Simulation summary

HfTiSn (P63/mmc) by r²SCAN => 5p-projected electron count per Sn site in the occupied bands 3.1, Sn 5p-band center vs. EF (occupied states) -3.22 eV